DFT results

[HISS] RbLiMoO4 [Cc]: calculated widest band gap in the vicinity of the Fermi level = 7.160 eV, calculated gap between the highest occupied and lowest unoccupied levels = 7.160 eV